First-principles data

BaSn2O3 [C2/c] | r2SCAN | conventional cell volume: 501.9 Å³ | number of formula units Z: 4 | volume per atom: 20.91 Å³
Fe$_3$Mn [C2/m, no. 12] | MEAM (force field) (remark: doubtful) | conventional cell volume (8 atoms): 95.42 Å³
MgTaPt2 [P4/mmm] | MS-B86bl | conventional cell volume: 63.08 Å³ | number of formula units Z: 1
LaCoP [I41md] | r2SCAN (remark: doubtful: a missing or small moment may come from starting with too little spin, or none) | conventional cell volume (12 atoms): 225.7 Å³
AgAl$_3$As$_2$Te$_2$ [P-4m2, no. 115] | r²SCAN+rVV10 | conventional cell volume: 210.2 Å³ | number of atoms in the cell: 8
BeMg3SeTe2S [Cm, #8] | PBEsol | conventional cell volume: 412.1 Å³ | number of atoms in the cell: 16 | volume per atom: 25.75 Å³
AsB$_4$P$_3$ [Cm, no. 8] | LDA | conventional cell volume (16 atoms): 188.9 Å³
GaHf$_2$N [P6$_3$/mmc, no. 194] | PBEsol | conventional cell volume (8 atoms): 121.0 Å³